| formula | space group | theory | CV at 50 K [J/(mol K)] | CV at 100 K [J/(mol K)] | CV at 200 K [J/(mol K)] | CV at 298 K [J/(mol K)] | CV at 600 K [J/(mol K)] | CV at 1000 K [J/(mol K)] |
|---|---|---|---|---|---|---|---|---|
| HfZrO4 | P21/c | DFT (r2SCAN) | 17.4 | 46.8 | 91.8 | 115.8 | 139.2 | 145.8 |
| antifluorite Li2S | Fm-3m | DFT (r2SCAN) | 4.8 | 23.1 | 51.0 | 62.4 | 71.4 | 73.5 |
| S4SrY2 | Pnma, no. 62 | DFT (r2SCAN) | 42.7 | 101.5 | 148.4 | 161.7 | 171.5 | 173.6 |
| La4O9Sr3 | R3, no. 146 | DFT (r2SCAN) | 99 | 203 | 310 | 352 | 386 | 394 |